DFT results

1. orthorhombic ordered LaGe0.5Si0.5 [Cmc2_1]: DFT (r2SCAN) V/N 26 A^3/atom
2. rhombohedral HfCoNiSi3 [R3m], at 4 GPa: PET-OMat-S (machine-learned potential) V/N 14 A^3/atom
3. TiTa4Nb4 [I4/mmm]: DFT (r2SCAN) V/N 18 A^3/atom
4. rhombohedral CuAg3Ge4P4S4 [R3m]: DFT (r2SCAN) V/N 21 A^3/atom